Calculated properties

When BiTeI (P21/m) is calculated with r2SCAN+rVV10, the calculated band gap is 1.5 eV. Experimentally, BiTeI (P3m1) has a band gap of 0.38 eV.

When Ir2Cd3H12 (P1, no. 1) is calculated with r²SCAN, the energy above hull is 0.0 meV/atom, the cohesive energy is 2.77 eV/atom, the density is 7.08 g/cm³ and the formation energy with spin-orbit coupling is -0.096 eV/atom.

We ran r²SCAN on ordered ZrIn0.5Ga0.5 (P4/mmm, no. 123) and found that its volume is 20 Å³/atom.

When P63/mmc Zn(0001) on F-43m ZnSe(110) is calculated with r2SCAN+rVV10 with HSE06 band edges (remark: this method failed a lab check: a barrier's change between two metals on one substrate), the electron barrier is 0.927 eV and the hole barrier is 1.41 eV. Experiment gives Zn on ZnSe a Schottky barrier for electrons of 0.85 eV ((001) face, laterally homogeneous contact).

When CaLa2Mn3O9 (P-3c1, no. 165) is calculated with HSE, the calculated band gap is 0.0 eV.

When Rb2ThI5Cl (I4mm, no. 107) is calculated with r2SCAN+rVV10, the electrons per atom (filled shells, Rb 4p) is 6.0, the band centre from the valence band top (filled shells, Rb 4p) is -10.49 eV, the electrons per atom (filled shells, Th 6d) is 2.3, the electrons per atom (filled shells, Th 5f) is 0.7, the band centre from the valence band top (filled shells, Th 5f) is -1.11 eV and the electrons per atom (filled shells, I 5p) is 5.4.

We ran r²SCAN on Mg8Rh2In (C2/m, no. 12) and found that its nearest neighbours (Mg–Rh) is 2.57 Å and its nearest neighbours (Mg–In) is 2.98 Å.

We ran r2SCAN+rVV10 on Cs2Ti2S9 (R3, no. 146) and found that its elastic constant (C15) is -0.1 GPa.